First-principles data

InAlN2 (Pna21) was studied in PET-OMAD-S (machine-learned potential), where its enthalpy of formation equals -0.7 eV/atom.
Within GGA-PBEsol, WAu3Ni (C2/c) is found to have an enthalpy of formation of 0.3 eV/atom.
Mg2Cd2S3Se (P3m1) was studied in PET-OMat-S (machine-learned potential), where its enthalpy of formation equals -1.0 eV/atom.
Cl$_{3}$CoTl (Pbca) was studied in r2SCAN+U, where its enthalpy of formation equals -1.1 eV/atom.
Ag$_{2}$S$_{4}$SnSr (I222) was studied in r2SCAN meta-GGA, where its enthalpy of formation equals -0.9 eV/atom.
As$_{2}$InO$_{6}$ (R3c) was studied in HSE06 hybrid DFT, where its enthalpy of formation equals -1.3 eV/atom.
InIrMgTi (P4mm) was studied in r2SCAN meta-GGA, where its enthalpy of formation equals -0.5 eV/atom.
Within GGA-PBEsol, Br$_{2}$CaClSbSr$_{2}$ (P4/mmm) is found to have an enthalpy of formation of -1.9 eV/atom.